ordered AgIn0.25Ga0.75Sb (Pm) by HSE06 => formation energy 0.1 eV per atom
NaLi2Rh3S6 (R-3) by AM05 => formation energy -0.9 eV per atom
AcTaO4 (P2_1/c) by r2SCAN => formation energy -3.5 eV per atom
LaYInZn (F-43m) by LDA => formation energy -0.4 eV per atom
Cs3Pr3NpS8 (R-3m) by r2SCAN+rVV10 => formation energy -2.1 eV per atom
Hg2ZnS3 (Cmc21) by r2SCAN+rVV10 => formation energy -0.5 eV per atom
Sc5O6 (C2/m) by r2SCAN => formation energy -3.4 eV per atom
Ta18N29 (Cm), treated as non-magnetic by r2SCAN => formation energy -1.2 eV per atom
AlIn2Se2S2 (C2/m) by mBEEF => formation energy -0.6 eV per atom
Hf5MnCo6 (Immm) by r2SCAN => formation energy -0.4 eV per atom
AsP7 (P1) by RPA@r2SCAN => formation energy 0.0 eV per atom
ZrBi (P4/nmm) by r2SCAN+rVV10 => formation energy -0.5 eV per atom